Task: estimate the r²SCAN+rVV10 and r²SCAN result for C₆H₄MoN₆O₈Zn₂ in I-42m.
Answer: Fröhlich α (electrons) 10.1, hole–LO-phonon Fröhlich coupling αh 13.4 and mean longitudinal optical phonon energy 32 meV

Q: What does r2SCAN meta-GGA give for La₂GeWO₈ in I-4?
A: The Fröhlich α (electrons) is 5.81, the hole–LO-phonon Fröhlich coupling αh is 6.87 and the mean longitudinal optical phonon energy is 53 meV.

Task: estimate the r2SCAN meta-GGA result for BaCaGa4O8 in P-31m.
Answer: Fröhlich α (electrons) 3.68, binding energy of the electron polaron 129 meV, polaron effective mass m*p (electron) 0.82 m₀ and mean longitudinal optical phonon energy 33 meV

Task: estimate the r²SCAN+rVV10 and r²SCAN result for Ag2CdSiTe2Se2 in C2.
Answer: Fröhlich α (electrons) 0.277, binding energy of the electron polaron 5.7 meV, polaron effective mass m*p (electron) 0.12 m₀ and mean longitudinal optical phonon energy 20 meV

Task: estimate the r²SCAN+rVV10 and r²SCAN result for AlPSe2S2 in P222.
Answer: Fröhlich α (electrons) 0.880, binding energy of the electron polaron 44 meV, polaron effective mass m*p (electron) 1.4 m₀, hole–LO-phonon Fröhlich coupling αh 0.984, binding energy of the hole polaron 49 meV and polaron effective mass mp* (holes) 1.7 m₀

Q: What does r2SCAN meta-GGA give for Ba3(CO3)Cl4 in Pnma?
A: The Fröhlich α (electrons) is 5.68 and the mean longitudinal optical phonon energy is 28 meV.

Q: What does r²SCAN+rVV10 and r²SCAN give for SnOF2 in Pca21?
A: The Fröhlich α (electrons) is 3.01, the binding energy of the electron polaron is 135 meV, the polaron effective mass m*p (electron) is 0.83 m₀, the hole–LO-phonon Fröhlich coupling αh is 13.2 and the mean longitudinal optical phonon energy is 43 meV.

Task: estimate the r2SCAN meta-GGA result for MgSn₂F₆ in P2₁/c.
Answer: Fröhlich α (electrons) 5.13, binding energy of the electron polaron 214 meV, hole–LO-phonon Fröhlich coupling αh 8.84 and mean longitudinal optical phonon energy 38 meV

Q: What does r2SCAN meta-GGA give for LaGa(PO4)2 in P-3?
A: The Fröhlich α (electrons) is 36.3, the hole–LO-phonon Fröhlich coupling αh is 6.80 and the mean longitudinal optical phonon energy is 47 meV.

Q: What does r2SCAN meta-GGA give for Sr₆ZrO₈ in Fm-3m?
A: The Fröhlich α (electrons) is 2.50, the binding energy of the electron polaron is 159 meV, the polaron effective mass m*p (electron) is 0.95 m₀ and the mean longitudinal optical phonon energy is 61 meV.

Task: estimate the r²SCAN+rVV10 and r²SCAN result for AgInGeSe4 in I-4.
Answer: Fröhlich α (electrons) 0.487, binding energy of the electron polaron 9.9 meV, polaron effective mass m*p (electron) 0.20 m₀, hole–LO-phonon Fröhlich coupling αh 0.899, binding energy of the hole polaron 18 meV and polaron effective mass mp* (holes) 0.85 m₀

Q: What does r2SCAN meta-GGA give for Sr₃Al₂P₄ in C2/c?
A: The Fröhlich α (electrons) is 1.29, the binding energy of the electron polaron is 43 meV, the polaron effective mass m*p (electron) is 0.94 m₀, the hole–LO-phonon Fröhlich coupling αh is 1.05, the binding energy of the hole polaron is 36 meV and the polaron effective mass mp* (holes) is 0.56 m₀.

Task: estimate the r2SCAN meta-GGA result for Ca₂ZnAsP in Cmc2₁.
Answer: Fröhlich α (electrons) 0.727, binding energy of the electron polaron 24 meV, polaron effective mass m*p (electron) 0.41 m₀, hole–LO-phonon Fröhlich coupling αh 0.787, binding energy of the hole polaron 26 meV and polaron effective mass mp* (holes) 0.51 m₀

Task: estimate the r2SCAN meta-GGA result for InO in I4/mmm.
Answer: Fröhlich α (electrons) 0.589, binding energy of the electron polaron 37 meV, polaron effective mass m*p (electron) 0.17 m₀, hole–LO-phonon Fröhlich coupling αh 1.26, binding energy of the hole polaron 82 meV and mean longitudinal optical phonon energy 63 meV

Q: What does r2SCAN meta-GGA give for Y₃AlO₆ in Cmc2₁?
A: The Fröhlich α (electrons) is 2.33, the binding energy of the electron polaron is 167 meV, the polaron effective mass m*p (electron) is 1.1 m₀, the hole–LO-phonon Fröhlich coupling αh is 4.67, the binding energy of the hole polaron is 347 meV and the mean longitudinal optical phonon energy is 69 meV.

Q: What does r2SCAN meta-GGA give for Ba₄HfO₆ in R-3c?
A: The Fröhlich α (electrons) is 6.07, the hole–LO-phonon Fröhlich coupling αh is 3.97, the binding energy of the hole polaron is 225 meV, the polaron effective mass mp* (holes) is 4.1 m₀ and the mean longitudinal optical phonon energy is 54 meV.